DFT results

Q: What does r2SCAN give for a self-localized hole in Sr7GeN6 in Pbcn?
A: The energy gain of the trapped state over the delocalized state is 0.23 eV, the level position above the VBM is 0.64 eV, the distortion energy E_dist is 0.41 eV and the hopping barrier is 0.09 eV.

Task: estimate the r2SCAN+rVV10 shifted to the HSE06 gap result for C14H6BiClN2O4 in P-1.
Answer: long-wavelength refractive index 2.00, high-frequency relative permittivity 4.01, refractive index at 589 nm 2.11, long-wavelength birefringence 0.554, birefringence at 589 nm 0.675 and ν_d 12